Simulation summary

| crystal | space group | functional | result |
|---|---|---|---|
| BaCoP | P4/nmm, No. 129 | r2SCAN+rVV10 | C<sub>11</sub> 112 GPa; C<sub>12</sub> -1.1 GPa; C<sub>13</sub> 16.4 GPa; C<sub>33</sub> 42.9 GPa; C<sub>44</sub> 4.6 GPa; C<sub>66</sub> 47.6 GPa |
| Mg<sub>2</sub>AgAu<sub>4</sub>In | R-3m, No. 166 | r²SCAN | C<sub>11</sub> 157 GPa; C<sub>12</sub> 86.1 GPa; C<sub>13</sub> 71.0 GPa; C<sub>33</sub> 165 GPa; C<sub>44</sub> 17.4 GPa; C<sub>14</sub> -23.2 GPa |
| MgFeAlO<sub>4</sub> | P4<sub>1</sub>22, No. 91 | r2SCAN+U | C<sub>11</sub> 344 GPa; C<sub>12</sub> 100 GPa; C<sub>13</sub> 152 GPa; C<sub>33</sub> 281 GPa; C<sub>44</sub> 123 GPa; C<sub>66</sub> 70.2 GPa |
| Dy<sub>2</sub>Tl | Pmmn, No. 59 | r²SCAN | C<sub>44</sub> 32.4 GPa; C<sub>55</sub> 16.7 GPa; C<sub>66</sub> 37.7 GPa |
| YRhIr<sub>2</sub>B<sub>2</sub> | Cmmm, No. 65 | r²SCAN | C<sub>44</sub> 123 GPa; C<sub>55</sub> 131 GPa; C<sub>66</sub> 158 GPa |
| Rb<sub>2</sub>CuBr<sub>3</sub> | Pnma, No. 62 | r2SCAN+rVV10 | C<sub>11</sub> 34.8 GPa; C<sub>12</sub> 8.8 GPa; C<sub>13</sub> 13.9 GPa; C<sub>22</sub> 31.6 GPa; C<sub>23</sub> 18.1 GPa; C<sub>33</sub> 33.4 GPa |
| Tl<sub>2</sub>CdSnS<sub>4</sub> | I-42m, No. 121 | r2SCAN+rVV10 | C<sub>11</sub> 55.3 GPa; C<sub>12</sub> 18.5 GPa; C<sub>13</sub> 18.9 GPa; C<sub>33</sub> 94.9 GPa; C<sub>44</sub> 10.8 GPa; C<sub>66</sub> 10.7 GPa |
| CuFeV2O7 | C2 | r2SCAN+U | C<sub>11</sub> 120 GPa; C<sub>12</sub> 91.9 GPa; C<sub>13</sub> 105 GPa; C<sub>22</sub> 149 GPa; C<sub>23</sub> 96.3 GPa; C<sub>33</sub> 205 GPa |
| Ni<sub>3</sub>VSe<sub>4</sub> | P-43m, No. 215 | r²SCAN | C<sub>11</sub> 84.2 GPa; C<sub>12</sub> 23.0 GPa; C<sub>44</sub> 18.1 GPa |
| MoPt<sub>12</sub>Ga<sub>3</sub> | P4/mmm, No. 123 | r²SCAN | C<sub>11</sub> 335 GPa; C<sub>12</sub> 200 GPa; C<sub>13</sub> 197 GPa; C<sub>33</sub> 328 GPa; C<sub>44</sub> 90.4 GPa; C<sub>66</sub> 99.7 GPa |
| BaZnSnF<sub>6</sub> | P3, No. 143 | r²SCAN | C<sub>11</sub> 89.2 GPa; C<sub>12</sub> 44.1 GPa; C<sub>13</sub> 33.3 GPa; C<sub>33</sub> 57.8 GPa; C<sub>44</sub> 25.4 GPa; C<sub>14</sub> 0.1 GPa |
| Y<sub>6</sub>AgAl<sub>2</sub> | Immm, No. 71 | r²SCAN | C<sub>44</sub> 24.5 GPa; C<sub>55</sub> 30.6 GPa; C<sub>66</sub> 43.8 GPa |
| Ca<sub>8</sub>MgAu<sub>2</sub> | C2/m, No. 12 | r²SCAN | C<sub>11</sub> 46.6 GPa; C<sub>12</sub> 16.0 GPa; C<sub>13</sub> 18.9 GPa; C<sub>22</sub> 48.3 GPa; C<sub>23</sub> 14.6 GPa; C<sub>33</sub> 44.6 GPa |
| BiCuS | P1 | r²SCAN | C<sub>24</sub> -1.7 GPa; C<sub>25</sub> -2.4 GPa; C<sub>26</sub> 1.8 GPa; C<sub>34</sub> 2.5 GPa; C<sub>35</sub> 0.7 GPa; C<sub>36</sub> -2.9 GPa |
| BiGaTe | Pm, No. 6 | r2SCAN+rVV10 | C<sub>46</sub> -3.2 GPa |
| Au(SeO<sub>3</sub>)Cl | P-1, No. 2 | r2SCAN+rVV10 | C<sub>24</sub> 13.7 GPa; C<sub>25</sub> 5.1 GPa; C<sub>26</sub> 6.0 GPa; C<sub>34</sub> 7.9 GPa; C<sub>35</sub> 4.4 GPa; C<sub>36</sub> -0.1 GPa |
| Co7Ni3 | Amm2 | r²SCAN | C<sub>44</sub> 166 GPa; C<sub>55</sub> 168 GPa; C<sub>66</sub> 140 GPa |
| CdZnO<sub>2</sub> | Pna2<sub>1</sub>, No. 33 | r²SCAN | C<sub>44</sub> 27.7 GPa; C<sub>55</sub> 25.0 GPa; C<sub>66</sub> 27.4 GPa |
| C10H12BrNO3 | P21 | r2SCAN+rVV10 | C<sub>46</sub> 0.5 GPa |
| Ca3Ag2Au4 | C2/m | r²SCAN | C<sub>46</sub> 1.7 GPa |
| Zr<sub>4</sub>IrC<sub>2</sub> | Cmcm, No. 63 | r²SCAN | C<sub>44</sub> 92.5 GPa; C<sub>55</sub> 110 GPa; C<sub>66</sub> 128 GPa |
| Y<sub>2</sub>ScCu<sub>4</sub>Ge<sub>2</sub>Si<sub>2</sub> | Immm, No. 71 | r²SCAN | C<sub>44</sub> 79.5 GPa; C<sub>55</sub> 77.5 GPa; C<sub>66</sub> 99.0 GPa |
| YMg<sub>2</sub>Cu<sub>3</sub> | P6<sub>3</sub>/mmc, No. 194 | r²SCAN | C<sub>11</sub> 121 GPa; C<sub>12</sub> 48.5 GPa; C<sub>13</sub> 47.9 GPa; C<sub>33</sub> 120 GPa; C<sub>44</sub> 31.6 GPa |
| BaAg<sub>6</sub>Sb<sub>2</sub> | P4/mmm, No. 123 | r²SCAN | C<sub>11</sub> 102 GPa; C<sub>12</sub> 12.3 GPa; C<sub>13</sub> 46.6 GPa; C<sub>33</sub> 80.8 GPa; C<sub>44</sub> 17.8 GPa; C<sub>66</sub> 5.5 GPa |
| Mg4Pt3Ag | R-3m | r²SCAN | C<sub>11</sub> 189 GPa; C<sub>12</sub> 88.9 GPa; C<sub>13</sub> 64.9 GPa; C<sub>33</sub> 210 GPa; C<sub>44</sub> 24.9 GPa; C<sub>14</sub> -32.9 GPa |
| C<sub>30</sub>H<sub>24</sub>MnN<sub>4</sub>O<sub>8</sub> | P-1, No. 2 | r2SCAN+rVV10 | C<sub>45</sub> -10.8 GPa; C<sub>46</sub> -4.2 GPa; C<sub>56</sub> -1.7 GPa |
| Ba2Y2Bi2S | I4/mmm | r2SCAN+rVV10 | C<sub>11</sub> 114 GPa; C<sub>12</sub> 19.8 GPa; C<sub>13</sub> 14.2 GPa; C<sub>33</sub> 87.2 GPa; C<sub>44</sub> 11.3 GPa; C<sub>66</sub> 23.6 GPa |
| Sc<sub>3</sub>Zr<sub>3</sub>In | P6<sub>3</sub>/m, No. 176 | r²SCAN | C<sub>11</sub> 113 GPa; C<sub>12</sub> 63.8 GPa; C<sub>13</sub> 46.8 GPa; C<sub>33</sub> 127 GPa; C<sub>44</sub> 31.7 GPa |
| Cs2Te5 | Cmcm | r2SCAN+rVV10 | C<sub>44</sub> 4.5 GPa; C<sub>55</sub> 18.5 GPa; C<sub>66</sub> 3.2 GPa |
| TiPd8Cu2 | C2/m | r²SCAN | C<sub>44</sub> 85.2 GPa; C<sub>55</sub> 37.1 GPa; C<sub>66</sub> 88.9 GPa; C<sub>15</sub> -25.2 GPa; C<sub>25</sub> 3.7 GPa; C<sub>35</sub> 18.8 GPa |
| Bi<sub>2</sub>ScRhO<sub>6</sub> | P2<sub>1</sub>/c, No. 14 | r²SCAN | C<sub>46</sub> 0.3 GPa |
| Mn2Au | I4/mmm | r²SCAN | C<sub>11</sub> 137 GPa; C<sub>12</sub> 112 GPa; C<sub>13</sub> 75.1 GPa; C<sub>33</sub> 217 GPa; C<sub>44</sub> 83.9 GPa; C<sub>66</sub> 111 GPa |